DFT results

Calculations on orthorhombic Ba₄Ti₃O₁₀ (space group Fmm2, no. 42) with r2SCAN+rVV10 yield a unit-cell volume (Z = 4) of 937.7 Å³ and a volume per atom of 13.79 Å³.
Calculations on monoclinic Nb₂Mo₃O₁₄ (space group Pm, no. 6) with DFT-r2SCAN yield a unit-cell volume of 1062 Å³, a number of atoms in the cell of 76 and a volume per atom of 13.98 Å³.
With rVV10, we obtain for monoclinic C₂H₆Cd (space group P2₁/c, no. 14) a unit-cell volume (36 atoms) of 373.7 Å³.
Calculations on tetragonal Na₄OBrI (space group I4mm, no. 107) with DFT (LDA) yield a unit-cell volume (14 atoms) of 302.3 Å³.
With r2SCAN+rVV10, we obtain for monoclinic C₁₂H₆O₄S₂ (space group P2₁/c, no. 14) a unit-cell volume of 507.4 Å³, a number of atoms in the cell of 48 and a volume per atom of 10.57 Å³.
With DFT-PBEsol, we obtain for trigonal Al₈N₃As₄Sb (space group P3m1, no. 156) a unit-cell volume of 293.2 Å³ and a number of formula units Z of 1.
With optB86b-vdW, we obtain for CdHg3O4 (space group Pm) a unit-cell volume (8 atoms) of 125.1 Å³.
Calculations on trigonal ScTe₂ (space group P3̄m1, no. 164) with r2SCAN+D4 yield a unit-cell volume (Z = 1) of 91.44 Å³ and a volume per atom of 30.48 Å³.
Calculations on La2WO6 (space group Pmn21) with DFT-HSE06 yield a unit-cell volume of 809.5 Å³, a number of atoms in the cell of 54 and a volume per atom of 14.99 Å³.
Calculations on tetragonal InAl₄As₄Sb (space group I4̄m2, no. 119) with GFN1-xTB (tight binding) yield a unit-cell volume of 463.8 Å³, a number of formula units Z of 2 and a volume per atom of 23.19 Å³.
With PBE+D3(BJ), we obtain for hexagonal TiMoS₄ (space group P6̄m2, no. 187) a unit-cell volume (Z = 1) of 106.7 Å³ and a volume per atom of 17.78 Å³.
With DFT-PBE, we obtain for SnSe2 (space group P42/mnm) a unit-cell volume of 177.9 Å³, a number of formula units Z of 2 and a volume per atom of 29.65 Å³.
With r2SCAN+U, we obtain for orthorhombic Li₂CoO₃ (space group Fdd2, no. 43) a unit-cell volume (Z = 16) of 762.2 Å³.
With MACE-MPA-0 (machine-learned potential), we obtain for orthorhombic Al₃NAs₂ (space group Imm2, no. 44) (remark: doubtful: it relaxed to a cell whose proportions differ from the given one's by over 8%) a unit-cell volume of 217.3 Å³, a number of formula units Z of 2 and a volume per atom of 18.11 Å³.
With SevenNet-l3i5 (machine-learned potential), we obtain for cubic Ba₂RuNbO₆ (space group Fm3̄m, no. 225) a unit-cell volume of 555.9 Å³ and a number of atoms in the cell of 40.
With AM05, we obtain for tetragonal HfAs (space group P4/nmm, no. 129) a unit-cell volume of 76.68 Å³ and a number of atoms in the cell of 4.
With EAM (force field), we obtain for Pt3Cu (space group P63/mmc) a unit-cell volume of 112.2 Å³ and a number of atoms in the cell of 8.
Calculations on tetragonal Y₄Sc₃S₈ (space group I4/mmm, no. 139) with DFT-r2SCAN yield a unit-cell volume (30 atoms) of 633.0 Å³ and a volume per atom of 21.10 Å³.
Calculations on rhombohedral Sr₂Pt₃O₈ (space group R3̄m, no. 166) with DFT-PBE yield a unit-cell volume (hexagonal axes) of 572.5 Å³ and a number of formula units Z of 3.
With HSE03, we obtain for monoclinic Mg₃ZnSeTe₃ (space group Pm, no. 6) a unit-cell volume of 246.1 Å³ and a number of atoms in the cell of 8.
With PET-OMat-S (machine-learned potential), we obtain for tetragonal CuGa₃P₂S₂ (space group P4̄m2, no. 115) a unit-cell volume (Z = 1) of 160.1 Å³.
Calculations on wurtzite AlSb with r2SCAN+D3(BJ) yield a unit-cell volume (Z = 2) of 116.0 Å³ and a volume per atom of 29.00 Å³.
With HISS, we obtain for trigonal Al₉In₃N₂ (space group P3̄m1, no. 164) a unit-cell volume of 241.5 Å³ and a number of atoms in the cell of 14.
With r2SCAN+rVV10, we obtain for SrSn2Cl6 (space group Amm2) a unit-cell volume (36 atoms) of 947.5 Å³ and a volume per atom of 26.32 Å³.